DFT results

crystal; space group; theory; conventional cell volume (20 atoms) [Å³]
Mn5VN4; Cmmm; r²SCAN; 211.4